Cd3SSe2 (P3m1)
functional: DFT-HSE06
theoretical VBM–CBM gap: 1.6 eV

Hf2Ga (I4/mcm), (103) surface
functional: DFT-r2SCAN
WF: 3.8 eV

CsPb (I41/acd)
functional: r2SCAN+rVV10
total magnetic moment per atom: 0.0 Bohr magnetons per atom

K3Pd2O4 (No. 63)
functional: r2SCAN, with independent particles
imaginary part of the film's refractive index at 365 nm: 0.27
n (film, λ = 365 nm): 2.16

KPt2Se3 (No. 166), electron transport
functional: HSE06+SOC
thermoelectric power (TEP) at 900 K with doping of 1e+18 per cubic centimetre: -615 uV/K
thermoelectric power (TEP) at 900 K with doping of 1e+19 per cubic centimetre: -418 uV/K
thermoelectric power (TEP) at 900 K with doping of 1e+20 per cubic centimetre: -227 uV/K
thermoelectric power (TEP) at 900 K with doping of 1e+21 per cubic centimetre: -80 uV/K

Ca5Ge3 (No. 140), valence-band holes
functional: r2SCAN+SOC
remark: The undoped crystal's own electrons and holes change the coefficient by 10 μV/K or more up to 10²¹ per cm³ at 300 K, up to 10²¹ at 600 K and up to 10²¹ at 900 K, and the second set's often at heavier doping and lower temperature too. Those values, of which some even have their sign reversed, hang on the overlap, and on giving electrons and holes the same relaxation time. r2SCAN can close a real gap. HSE06 gives these bands no gap
thermoelectric power (TEP) at 600 K with doping of 1e+18 per cubic centimetre: -31 uV/K
thermoelectric power (TEP) at 600 K with doping of 1e+19 per cubic centimetre: -31 uV/K
thermoelectric power (TEP) at 600 K with doping of 1e+20 per cubic centimetre: -23 uV/K
thermoelectric power (TEP) at 600 K with doping of 1e+21 per cubic centimetre: 36 uV/K

SrMgRu2O8 (No. 164)
functional: DFT-r2SCAN
conduction-band density-of-states effective mass: 4.9 mₑ
Nc at 300 K: 2.8e+20 cm⁻³
separation between the lowest conduction band and the next one of the same spin: 0.03 eV
hole mass: 7.1 mₑ
density of states effective mass of holes: 9.5 mₑ
effective valence band density of states (300 K): 7.4e+20 cm⁻³

Hg0.25Zn0.75Te–CdSe0.4375Te0.5625 heterointerface, coherently strained to (001)-oriented Hg0.25Zn0.75Te
functional: HSE06+SOC
conduction band lineup (CdSe0.4375Te0.5625 measured from Hg0.25Zn0.75Te): -0.486 eV
valence band lineup (Hg0.25Zn0.75Te measured from CdSe0.4375Te0.5625): 0.324 eV
theoretical energy gap of Hg0.25Zn0.75Te: 1.277 eV
theoretical energy gap of CdSe0.4375Te0.5625: 1.115 eV

Fe13Ni3 (No. 38)
functional: r2SCAN+DMFT at 600 K with a fixed double counting
relative DMFT spectral weight of the magnetic ions at the poorer gap edge (taken as 0 for no gap or a gap set by a wide band): 0.00 %
site-averaged persistent magnetic moment μ_Fe in DMFT: 1.87 Bohr magnetons

Hf2NbAu (No. 123)
functional: DFT-r2SCAN
average volume per atom: 19 A^3/atom

Tl5Te2Cl (No. 140)
functional: r2SCAN+rVV10
stiffness matrix element C11: 43.7 GPa
stiffness matrix element C12: 20.2 GPa
stiffness matrix element C13: 16.4 GPa
stiffness matrix element C33: 44.3 GPa
stiffness matrix element C44: 10.9 GPa
stiffness matrix element C66: 11.8 GPa

ordered Sr0.25Ca0.75CO3 (No. 155)
functional: DFT-r2SCAN
ΔEf: -2.4 eV per atom

VFePt (Cmcm)
functional: r2SCAN+SOC
anisotropy constant K: 7.81 MJ/m³
E_MAE: 1.0 meV per magnetic atom

actinium trichloride (AcCl3) (No. 176), for T = 600 K
functional: r2SCAN+rVV10
a-axis phonon thermal conductivity κph: 1.1 W/mK
lattice thermal conductivity κl in the b direction: 1.1 W/mK
κL along c: 1.9 W/mK

WTe2 (R3m)
functional: HSE06+SOC
intrinsic Seebeck coefficient along the a axis at 600 K: 34 uV/K
intrinsic Seebeck coefficient along the a axis at 900 K: -30 uV/K
intrinsic c-axis thermopower at 600 K: -951 uV/K
intrinsic c-axis thermopower at 900 K: -638 uV/K

MgTeO4 (No. 14)
functional: DFT-r2SCAN
number of 5s electrons per tellurium atom in filled states: 0.7
occupied Te 5s band centre relative to the VBM: -9.93 eV
number of 5p electrons per tellurium atom in filled states: 1.3
occupied Te 5p band centre relative to the VBM: -5.90 eV
number of 2p electrons per oxygen atom in filled states: 5.1
occupied O 2p band centre relative to the VBM: -2.72 eV

tantalum mononitride (TaN) (No. 189), (11-20) surface plane
functional: DFT-r2SCAN
surface formation energy: 2.9 J/m2

Cs2TlCd2Br7 (No. 139)
functional: r2SCAN+rVV10
energy above the hull (EAH): 43 meV per atom
atomization energy per atom: 2.78 eV per atom
ρ_calc: 4.97 g/cc
DFT+SOC formation energy: -1.345 eV per atom

LaHfSbO6 (No. 163), for T = 600 K
functional: DFT-r2SCAN
phonon frequency at which cumulative κ_lat reaches 50% of the total: 56 cm^-1
phonon frequency at which cumulative κ_lat reaches 90% of the total: 171 cm^-1

Na3BiCd2O6 (No. 12)
functional: DFT-r2SCAN
average volume per atom: 13 A^3/atom

BiInSe3 (R3m)
functional: r2SCAN and r2SCAN+rVV10
maximum polar LO phonon wavenumber: 199 cm^-1

Pt3Ga7 (No. 229)
functional: DFT-r2SCAN
average Bader charge of Pt: -1.31 e
average Bader charge of Ga: 0.56 e

FeCo2InGa3 (No. 12)
functional: SevenNet-l3i5 (machine-learned potential)
average volume per atom: 14 A^3/atom

V5B6 (Cmmm), (010) surface
functional: DFT-r2SCAN
surface formation energy: 4.0 J/m2